Computed values

Ni9Al2As (P4/mmm) was studied in DFT-r2SCAN, where its average Bader volume of Ni equals 12.0 Å3, its average Bader volume of Al equals 5.0 Å3 and its average Bader volume of As equals 13.8 Å3.

Within r2SCAN+rVV10, monoclinic RbHgCl2F (P21/m, monoclinic) is found to have an average Bader volume of Rb of 25.9 Å3, an average Bader volume of Hg of 21.2 Å3, an average Bader volume of Cl of 30.2 Å3 and an average Bader volume of F of 15.9 Å3.

Within DFT-r2SCAN, orthorhombic thallium(III) arsenate (Cmcm, orthorhombic) is found to have an average Bader volume of Tl of 15.5 Å3, an average Bader volume of As of 8.0 Å3 and an average Bader volume of O of 15.2 Å3.

monoclinic Zr8Fe2Rh (C2/m, monoclinic) was studied in DFT-r2SCAN, where its average Bader volume of Zr equals 18.1 Å3, its average Bader volume of Fe equals 22.2 Å3 and its average Bader volume of Rh equals 28.8 Å3.

Within r2SCAN+rVV10, orthorhombic C3H10N2O5 (Pna21, orthorhombic) is found to have an average Bader volume of C of 5.2 Å3, an average Bader volume of H of 2.8 Å3, an average Bader volume of O of 16.2 Å3 and an average Bader volume of N of 15.8 Å3.

triclinic K2RhPu3O12 (P1, triclinic) was studied in r2SCAN+U, where its average Bader volume of K equals 21.8 Å3, its average Bader volume of Rh equals 11.3 Å3, its average Bader volume of Pu equals 14.1 Å3 and its average Bader volume of O equals 15.6 Å3.

tetragonal Nb3Mo4 (I4/mmm, tetragonal) was studied in DFT-r2SCAN, where its average Bader volume of Nb equals 15.0 Å3 and its average Bader volume of Mo equals 17.7 Å3.

Within r2SCAN+U+rVV10, triclinic RbCuAuCl6 (P1, triclinic) is found to have an average Bader volume of Rb of 28.6 Å3, an average Bader volume of Cu of 13.8 Å3, an average Bader volume of Au of 20.7 Å3 and an average Bader volume of Cl of 29.9 Å3.

Within r2SCAN+U, Rb2UIBr5 (Cm) is found to have an average Bader volume of Rb of 31.8 Å3, an average Bader volume of U of 20.3 Å3, an average Bader volume of I of 53.1 Å3 and an average Bader volume of Br of 43.7 Å3.

Within r2SCAN+U, Mg14CoMnO16 (Pmmm) is found to have an average Bader volume of Mg of 4.5 Å3, an average Bader volume of Co of 8.8 Å3, an average Bader volume of Mn of 8.9 Å3 and an average Bader volume of O of 13.8 Å3.

Within r2SCAN+rVV10, rhombohedral K4LaAc3Te8 (R-3m, rhombohedral) is found to have an average Bader volume of K of 22.8 Å3, an average Bader volume of La of 24.2 Å3, an average Bader volume of Ac of 27.6 Å3 and an average Bader volume of Te of 55.5 Å3.

CeAsO4 (P21/c) was studied in r2SCAN+U, where its average Bader volume of Ce equals 17.2 Å3, its average Bader volume of As equals 7.6 Å3 and its average Bader volume of O equals 14.3 Å3.

hexagonal RbCaP3O9 (P-6c2, hexagonal) was studied in DFT-r2SCAN, where its average Bader volume of Rb equals 27.5 Å3, its average Bader volume of Ca equals 11.9 Å3, its average Bader volume of P equals 2.9 Å3 and its average Bader volume of O equals 18.0 Å3.

Ba2SrMg9 (R-3m) was studied in DFT-r2SCAN, where its average Bader volume of Ba equals 33.4 Å3, its average Bader volume of Sr equals 25.1 Å3 and its average Bader volume of Mg equals 31.2 Å3.

Within DFT-r2SCAN, tetragonal CaMg3Rh4 (P4/mmm, tetragonal) is found to have an average Bader volume of Ca of 11.2 Å3, an average Bader volume of Mg of 5.4 Å3 and an average Bader volume of Rh of 24.9 Å3.

Within DFT-r2SCAN, Ti4Ta2Nb5 (P-1) is found to have an average Bader volume of Ti of 12.8 Å3, an average Bader volume of Ta of 21.4 Å3 and an average Bader volume of Nb of 20.2 Å3.

Within DFT-r2SCAN, Th2CoSi2 (C2/m) is found to have an average Bader volume of Th of 23.6 Å3, an average Bader volume of Co of 16.7 Å3 and an average Bader volume of Si of 21.1 Å3.

tetragonal La2TaIr4Si3 (P-4m2, tetragonal) was studied in DFT-r2SCAN, where its average Bader volume of La equals 19.6 Å3, its average Bader volume of Ta equals 14.4 Å3, its average Bader volume of Ir equals 22.9 Å3 and its average Bader volume of Si equals 12.6 Å3.

Within DFT-r2SCAN, La2Sc3Ga4 (P21/c) is found to have an average Bader volume of La of 24.6 Å3, an average Bader volume of Sc of 13.6 Å3 and an average Bader volume of Ga of 30.9 Å3.

orthorhombic Mg5Pt (Pmma, orthorhombic) was studied in DFT-r2SCAN, where its average Bader volume of Mg equals 14.4 Å3 and its average Bader volume of Pt equals 56.7 Å3.

orthorhombic PdCu2Ag (Cmmm, orthorhombic) was studied in DFT-r2SCAN, where its average Bader volume of Pd equals 16.3 Å3, its average Bader volume of Cu equals 11.6 Å3 and its average Bader volume of Ag equals 15.5 Å3.

Within DFT-r2SCAN, Pd12PtAg3 (P4/mmm) is found to have an average Bader volume of Pd of 15.3 Å3, an average Bader volume of Pt of 16.9 Å3 and an average Bader volume of Ag of 14.9 Å3.

tetragonal MnPd4PtAs (P4/mmm, tetragonal) was studied in DFT-r2SCAN, where its average Bader volume of Mn equals 10.7 Å3, its average Bader volume of Pd equals 16.4 Å3, its average Bader volume of Pt equals 18.8 Å3 and its average Bader volume of As equals 14.1 Å3.

Within r2SCAN+rVV10, triclinic C15H11NOS2 (P-1, triclinic) is found to have an average Bader volume of C of 10.1 Å3, an average Bader volume of H of 6.6 Å3, an average Bader volume of O of 17.7 Å3, an average Bader volume of N of 15.8 Å3 and an average Bader volume of S of 25.2 Å3.

Within r2SCAN+rVV10, rhombohedral Na3Tl5I8 (R-3m, rhombohedral) is found to have an average Bader volume of Na of 10.7 Å3, an average Bader volume of Tl of 33.3 Å3 and an average Bader volume of I of 52.7 Å3.

monoclinic Ba6SbP3 (P21/m, monoclinic) was studied in r2SCAN+rVV10, where its average Bader volume of Ba equals 32.9 Å3, its average Bader volume of Sb equals 58.2 Å3 and its average Bader volume of P equals 47.3 Å3.

Within DFT-r2SCAN, rhombohedral Ag4SnP10 (R3m, rhombohedral) is found to have an average Bader volume of Ag of 20.9 Å3, an average Bader volume of Sn of 22.2 Å3 and an average Bader volume of P of 19.8 Å3.

Within DFT-r2SCAN, orthorhombic MgInVS4 (Imma, orthorhombic) is found to have an average Bader volume of Mg of 6.6 Å3, an average Bader volume of In of 14.7 Å3, an average Bader volume of V of 10.1 Å3 and an average Bader volume of S of 28.7 Å3.

Sr2CrUO6 (P21/c) was studied in r2SCAN+U, where its average Bader volume of Sr equals 16.3 Å3, its average Bader volume of Cr equals 7.8 Å3, its average Bader volume of U equals 14.7 Å3 and its average Bader volume of O equals 13.4 Å3.

Within DFT-r2SCAN, tetragonal ZrRh5Si (P4/mmm, tetragonal) is found to have an average Bader volume of Zr of 11.8 Å3, an average Bader volume of Rh of 16.7 Å3 and an average Bader volume of Si of 9.2 Å3.

Within DFT-r2SCAN, hexagonal Sc5ZrZn3 (P63/mcm, hexagonal) is found to have an average Bader volume of Sc of 13.7 Å3, an average Bader volume of Zr of 21.8 Å3 and an average Bader volume of Zn of 30.9 Å3.

Within r2SCAN+rVV10, triclinic C14H10N8S2 (P-1, triclinic) is found to have an average Bader volume of C of 10.3 Å3, an average Bader volume of H of 6.4 Å3, an average Bader volume of N of 13.0 Å3 and an average Bader volume of S of 24.0 Å3.